Simulation summary

[r2SCAN+SOC] BaZnCl4 (space group Pbcn, no. 60), electrons as charge carriers: (S²σ/τ)_max at T = 300 K subject to abs(S) ≥ 100 μV/K = 2.9 ×10¹⁰ W/(m K² s)
[HSE06+SOC] AuIn5S8 (space group F-43m, no. 216), free holes: largest ratio of power factor to scattering time at 300 K = 28 ×10¹⁰ W/(m K² s), largest ratio of power factor to scattering time at 600 K = 42 ×10¹⁰ W/(m K² s), largest ratio of power factor to scattering time at 900 K = 48 ×10¹⁰ W/(m K² s)